- ZrNiPtAl (F$\bar{4}$3m): DFT (r2SCAN) R(450 nm) 41 %, R(550 nm) 47 %, R(633 nm) 42 %, R(650 nm) 40 %
- Hg$_{4}$CdTeSe$_{4}$ (I$\bar{4}$m2): r2SCAN+rVV10 DOS(E$_{F}$) (with SOC) 0.00 per eV per atom
- BaAg$_{2}$ZrS$_{4}$ (I222): r2SCAN and r2SCAN+rVV10 (remark: signs depend on the cell's orientation) bare electronic contribution to r$_{52}$ 2.16 pm/V, bare electronic contribution to r$_{63}$ 2.07 pm/V, bare electronic contribution to r$_{41}$ 2.21 pm/V
- V(110) [Im$\bar{3}$m] deposited on InSe(0001) [R3m]: r2SCAN+rVV10 with HSE06 band edges (remark: this method failed a lab check: a barrier's change between two metals on one substrate) Φ$_{Bn}$ 0.583 eV, Φ$_{Bp}$ 0.541 eV
- Sr$_{3}$ZnSb$_{2}$O$_{9}$ (P$\bar{3}$m1), valence-band holes: HSE06 + SOC thermoelectric power (TEP) at 600 K with doping of 1e+18 per cubic centimetre 813 μV/K, thermoelectric power (TEP) at 600 K with doping of 1e+19 per cubic centimetre 615 μV/K, thermoelectric power (TEP) at 600 K with doping of 1e+20 per cubic centimetre 417 μV/K, thermoelectric power (TEP) at 600 K with doping of 1e+21 per cubic centimetre 220 μV/K
- Sc$_{6}$IrGe$_{2}$ (P$\bar{6}$2m): DFT (r2SCAN) average Bader charge of Sc 1.42 e, average Bader charge of Ir -3.71 e, average Bader charge of Ge -2.40 e
- LaHBr$_{2}$ (P6$_{3}$/mmc), evaluated at temperature T = 600 K: r2SCAN+rVV10 lattice thermal conductivity along the a axis 3.9 W/mK, lattice thermal conductivity κ$_{l}$ in the b direction 3.9 W/mK, κ$_{L}$ along c 0.56 W/mK
- C13H13N (P21): r2SCAN+rVV10 hole effective mass along [10$\bar{1}$] 5.8 mₑ, m$_{h}$* along b 8.1 mₑ, hole effective mass m$_{h}$* at 6° to the [101] axis 8.1 mₑ
- ZrPtS$_{4}$ (P$\bar{1}$): rVV10 calculated band gap 0.9 eV
- Ca$_{3}$Ni$_{2}$O$_{7}$ (Cmc2$_{1}$): r2SCAN+U rms vibrational amplitude of Ca in the a direction at 298 K 0.073 Å, rms displacement u$_{rms}$ of Ca along [010] at T = 298 K 0.089 Å, r.m.s. amplitude of thermal vibration of Ca along the c-axis at T = 298 K 0.089 Å, rms vibrational amplitude of Ni in the a direction at 298 K 0.059 Å, rms displacement u$_{rms}$ of Ni along [010] at T = 298 K 0.061 Å, r.m.s. amplitude of thermal vibration of Ni along the c-axis at T = 298 K 0.059 Å
- AgMg$_{2}$AlSe$_{4}$ (I$\bar{4}$2m), Sr incorporated on the Ag sublattice (Sr$_{\mathrm{Ag}}$): r2SCAN+rVV10 with HSE06 band edges trap level E$_{t}$ − E$_{v}$ (0/+1) 2.86 eV, trap depth E$_{c}$ − E$_{t}$ (0/+1) 0.05 eV
- PtAg$_{6}$ (R$\bar{3}$m): DFT (r2SCAN) ρλ along the worst axis 13.6 ×10⁻¹⁶ Ω m²